[r2SCAN + SOC] PbIn4Sr3 in Cmcm, orthorhombic, p-type conduction (remark: The undoped crystal's own electrons and holes change the coefficient by 10 μV/K or more up to 10²⁰ per cm³ at 300 K, up to 10²¹ at 600 K and up to 10²¹ at 900 K, and the second set's often at heavier doping and lower temperature too. Those values hang on the overlap, and on giving electrons and holes the same relaxation time. r2SCAN can close a real gap. HSE06 gives these bands no gap): highest power factor over relaxation time (300 K) = 1.2 ×10¹⁰ W/(m K² s), highest power factor over relaxation time (600 K) = 2.7 ×10¹⁰ W/(m K² s), highest power factor over relaxation time (900 K) = 3.8 ×10¹⁰ W/(m K² s)